| Compound | Symmetry | Case | Theory | Remark | Result |
|---|---|---|---|---|---|
| P63/mmc YCuO2(11-20) on P63mc InN(11-20), fit 2 | - | - | r2SCAN+rVV10 with HSE06 band edges | - | ΔEv (YCuO2 relative to InN) -0.422 eV; ΔEc (YCuO2 relative to InN) 2.82 eV |
| C13H10N4S | C2/c | - | r2SCAN + SOC | - | Eg (r2SCAN+SOC) 1.54 eV |
| Ru2NiV3 | Cmmm | - | DFT-r2SCAN | - | Ni-site Vzz 3.65 ×10²¹ V/m²; asymmetry parameter of the electric field gradient at Ni 0.10; Ni NQCC (absolute value) 14.3 MHz; max. NQR freq. (Ni) 7.16 MHz |
| AuAg2MgBa | Imm2 | - | DFT-r2SCAN | - | Ba-site Vzz 3.36 ×10²¹ V/m²; asymmetry parameter of the electric field gradient at Ba 0.50; Ba NQCC (absolute value) 19.2 MHz; max. NQR freq. (Ba) 9.97 MHz; Mg-site Vzz 0.26 ×10²¹ V/m² |
| FeMn5MgO12 | P1 | - | r2SCAN+U+rVV10 | - | exfoliation energy 23.3 meV/Å^2; E_exfoliation 27 meV atom⁻¹; exfoliation energy E_exf referenced to a more stable stacking sequence 23.8 meV/Å^2; vacuum potential jump across the isolated layer 0.21 eV; monolayer total magnetic moment 11 μB per formula unit |
| Ir2CoFe3 | Cmmm | - | DFT-r2SCAN | - | shear modulus of elasticity 85 GPa; Young modulus 228 GPa |
| Bi4Mg5Ba | P-3m1 | - | r2SCAN+rVV10 | - | number of 5p electrons per barium atom in filled states 6.0; occupied Ba 5p band center relative to the valence band maximum -13.84 eV; number of 6s electrons per bismuth atom in filled states 1.9; occupied Bi 6s band center relative to the valence band maximum -10.60 eV; number of 6p electrons per bismuth atom in filled states 4.9; occupied Bi 6p band center relative to the valence band maximum -2.07 eV |
| Ga7Hf | Fm-3m | - | PET-OMat-S (machine-learned potential) | - | heat of formation -0.1 eV/atom |
| amorphous Al79Ti21 oxide | - | - | r2SCAN+rVV10 | a learned potential made the glass | mass per unit volume 3.38 g cm⁻³ |
| AlCuRuSc | Pmmm | - | DFT-r2SCAN | - | heat of formation -0.5 eV/atom |
| GaCs2P3O10 | P21/c | - | DFT-r2SCAN | - | E_hull 0.0 meV atom⁻¹; cohesive energy Ec 5.10 eV/atom; theoretical density 3.67 g cm⁻³ |
| Hf3Sr2O8 | C2/m | - | DFT-r2SCAN | - | heat of formation -3.6 eV/atom |
| Zr2Nb2B3 | C2/m | - | DFT-PBEsol | - | average volume per atom 15 Å³ per atom |
| BiCuIrO5 | P-1 | - | r2SCAN+U | - | bismuth 6s density of states at the Fermi energy per eV per bismuth atom 0.12; bismuth 6p density of states at the Fermi energy per eV per bismuth atom 0.054; copper 3d density of states at the Fermi energy per eV per copper atom 0.047; iridium 5d density of states at the Fermi energy per eV per iridium atom 0.83; oxygen 2p density of states at the Fermi energy per eV per oxygen atom 0.20 |
| ZrOF2 | Pca21 | positive charge carriers (holes) | r2SCAN + SOC | - | peak thermoelectric power factor per relaxation time at 300 K 9.6 ×10¹⁰ W/(m K² s); peak thermoelectric power factor per relaxation time at 600 K 27 ×10¹⁰ W/(m K² s); peak thermoelectric power factor per relaxation time at 900 K 38 ×10¹⁰ W/(m K² s) |
| (1 0 1)-oriented GaNi2Y2 surface | Immm | outermost layer Ga, subsurface Y and, on the other side, outermost layer Y, subsurface 2 Ni | DFT-r2SCAN | - | average surface energy of the two slab faces 1.55 J m⁻²; average of the principal surface stresses (mean of both faces, tension positive) 1.4 N/m |